DFT results

Task: estimate the r²SCAN result for the 121Sb Mössbauer spectrum of IrLaSb (Pnma).
Answer: Sb Mössbauer isomer shift with respect to InSb 1.73 mm/s, Sb quadrupole interaction eQV_zz -2.13 mm/s, antimony electric field gradient (V$_{zz}$) 4.87 ×10²¹ V/m² and η$_{Q}$(Sb) 0.20

Q: What does r²SCAN give for Pt$_{5}$Y$_{3}$ (Cmmm)?
A: The DOS at the Fermi level (SOC included) is 0.33 per eV per atom and the cohesion energy calculated with SO coupling is 5.84 eV atom⁻¹.

Task: estimate the r²SCAN result for the (011) surface of Sr2PbNbO6 (P21/c).
Answer: surface energy γ 0.3 J m-2

Q: What does r²SCAN give for AuCu3 on 3C-SiC(110)?
A: The interfacial energy σ is 2.32 J m-2.

Task: estimate the r²SCAN result for NbFeNiRh (Pmmm).
Answer: local magnetic moment on Nb -0.52 Bohr magnetons, local magnetic moment on Fe 2.51 Bohr magnetons, local magnetic moment on Ni 0.10 Bohr magnetons and local magnetic moment on Rh 0.13 Bohr magnetons

Task: estimate the HSE result for the S$_{3}$Sb$_{4}$Se$_{3}$ (001) surface (P2$_{1}$/m) (outermost layer Se, subsurface Sb and S, from the bulk band edges).
Answer: surface electron affinity (EA) 4.1 eV

Task: estimate the r²SCAN result for the 119Sn Mössbauer spectrum of HfRh$_{2}$Sn (I4/mmm).
Answer: Sn IS vs. CaSnO$_{3}$ or SnO$_{2}$ 1.34 mm/s, nuclear quadrupole splitting of Sn -0.26 mm/s, tin electric field gradient (V$_{zz}$) 3.13 ×10²¹ V/m² and η$_{Q}$(Sn) 0.00

Q: What does EAM (force field) give for MoPtTi$_{4}$ (P4/mmm)?
A: The volume per atom is 17 Å³/atom.